Simulation summary

We ran r²SCAN on Ca2MgNi2 (Immm) and found that its spectral width of the hyperbolic regime is 0.00 eV and its mean imaginary part of the interband dielectric function from 800 to 2500 nm is 27.
We ran r²SCAN on the (111) facet of orthorhombic BaPd₂Si₂ (Cmcm, No. 63) (Si-terminated, with Pd beneath) and found that its average surface stress (fxx + fyy)/2 (positive in tension) is 0.2 N/m.
When Na2PbNiO4 (P2/m) is calculated with Boltzmann equation in r2SCAN+U (remark: without scattering by spins), the ratio of maximum to minimum directional lattice thermal conductivity at 300 K from the Boltzmann transport equation with r2SCAN+U is 2.08, the r2SCAN+U BTE phonon thermal conductivity κph in the direction of poorest heat conduction at 300 K is 3.56 W m⁻¹ K⁻¹ and the r2SCAN+U direction-averaged lattice thermal conductivity κL at 300 K is 5.70 W m⁻¹ K⁻¹.
We ran PET-OMAD-S (machine-learned potential) on orthorhombic Cd₅MgS₄Te₂ (Pmm2, No. 25) and found that its shear modulus (VRH average) is 15.20 GPa, its isotropic Young's modulus in the Voigt–Reuss–Hill (VRH) scheme is 41.46 GPa, its ω_max(Γ) of the simulation cell is 337.5 cm⁻¹, its Poisson's ratio (Voigt–Reuss–Hill average) is 0.364, its vL (polycrystal) is 3.803 km/s and its polycrystalline shear wave velocity is 1.758 km/s.
When orthorhombic Nb₅Ru (Cmmm, No. 65) is calculated with r²SCAN (remark: metallic, and in good metals electrons carry most of the heat), the K/G is 3.24, the speed of sound (longitudinal) is 5.57 km/s, the sound velocity vT (shear mode) is 2.60 km/s, the average elastic wave velocity vm is 2.93 km/s, the Debye temperature (ΘD) is 338 K and the glass limit of κ_lat is 0.90 W m⁻¹ K⁻¹.
When C on N's site in wurtzite GaN (P63mc) is calculated with r2SCAN with HSE06 band edges, the unpaired-spin count for q = 0 is 1 and the unpaired-spin count for q = -1 is 0.00.
When K3NiOs2O9 (P-3m1) is calculated with r2SCAN+U, the V/N is 12.0 Å³ per atom.
We ran r²SCAN on a random solid solution of Ni₀.₇₄₆Pt₀.₂₅₄ (Fm3̄m, No. 225) and found that its mean nearest-neighbour Ni–Ni distance is 2.54 Å, its average Ni–Pt nearest-neighbor distance is 2.58 Å and its mean nearest-neighbour Pt–Pt distance is 2.68 Å.